Computed values

the study of a defect (r2SCAN, along one configuration coordinate) run on Th16As2O29 (space group I-42m), Sc(Th) finished: full width at half height of the defect luminescence band at room temperature = 0.52 eV, HR factor of the defect = 16.5